Calculated properties

When Ca$_{4}$Hf$_{3}$O$_{12}$Ru in P4/mmm is calculated with r²SCAN, the unit cell volume is 261.6 Å³ and the number of formula units Z is 1.